r²SCAN gives Sr2PdTeO6 [C2/m] a cell volume V of 276.6 Å³, a number of formula units Z of 2 and a volume per atom of 13.83 Å³. revTPSS gives HgIn2Te4 [I-42m] a cell volume (14 atoms) of 494.8 Å³. r²SCAN predicts that In3Ga3Sb2P4 [Cm] has a unit cell volume of 613.0 Å³ and a number of atoms in the cell of 24. PBE gives Na2ReMoO6 [R-3] a conventional cell volume (hexagonal axes) of 350.7 Å³, a number of formula units Z of 3 and a volume per atom of 11.69 Å³. rev-vdW-DF2 predicts that Ti2TaC3 [P-3m1] has a unit cell volume of 62.69 Å³, a number of formula units Z of 1 and a volume per atom of 10.45 Å³. EAM (force field) predicts that W12Pt2AgAl [P2/m] has a cell volume (Z = 1) of 267.6 Å³. r²SCAN+rVV10 gives Cs4BrF2 [R-3m] a unit cell volume (hexagonal axes) of 839.6 Å³ and a number of atoms in the cell of 21. r²SCAN+rVV10 predicts that CuHg2InSe4 [Cm] has a unit cell volume (16 atoms) of 423.0 Å³ and a volume per atom of 26.44 Å³. r²SCAN predicts that Ti5Mo4Ir [P4/mmm] has a unit cell volume (10 atoms) of 154.7 Å³. LDA predicts that Co3Pd2Ge3 [P3m1] has a unit cell volume (Z = 1) of 102.5 Å³. PET-OMAD-S (machine-learned potential) gives PbSe2 [I4/mcm] a unit cell volume of 314.5 Å³ and a number of atoms in the cell of 12. LDA gives Zn2PI [P3m1] a volume of the unit cell of 97.58 Å³, a number of formula units Z of 1 and a volume per atom of 24.39 Å³. MACE-MPA-0 (machine-learned potential) gives Pb4BeS4Te [I4/m] a cell volume of 521.6 Å³ and a number of atoms in the cell of 20. r²SCAN gives NaMgSb [Pnma] a unit-cell volume of 315.5 Å³ and a number of formula units Z of 4. PBE+D3(BJ) gives paraguanajuatite (bismuth triselenide) a cell volume V (hexagonal axes, Z = 3) of 422.9 Å³. GFN1-xTB (tight binding) predicts that HfTi3O8 [Immm] has a cell volume V of 232.9 Å³, a number of atoms in the cell of 24 and a volume per atom of 9.704 Å³. MEAM (force field) gives MnFe2Co3 [Pmmm] a volume of the unit cell of 68.92 Å³, a number of formula units Z of 1 and a volume per atom of 11.49 Å³. r²SCAN gives ZrRhAuZn [I-4m2] a unit cell volume (8 atoms) of 130.5 Å³. r²SCAN+rVV10 predicts that Zn2SnO4 (dizinc stannate) [P4_122] has a volume of the unit cell (28 atoms) of 321.2 Å³. HSE06 predicts that Ag2NaInBr4 [P2/m] has a conventional cell volume of 226.5 Å³ and a number of formula units Z of 1. PBE gives CdAlTlTe4 [I-4] a unit cell volume of 495.1 Å³, a number of atoms in the cell of 14 and a volume per atom of 35.37 Å³. PET-OMat-S (machine-learned potential) gives Sb3Te2 [R-3m] (remark: doubtful: it relaxed to a cell whose proportions differ from the given one's by over 8%) a volume of the unit cell (hexagonal axes, Z = 3) of 485.2 Å³. MACE-MPA-0 (machine-learned potential) gives AlInCO [P3m1] a volume of the conventional unit cell (4 atoms) of 59.35 Å³. SevenNet-0 (machine-learned potential) predicts that LiCa4Ga3N6 [Im-3m] has a cell volume (28 atoms) of 454.6 Å³.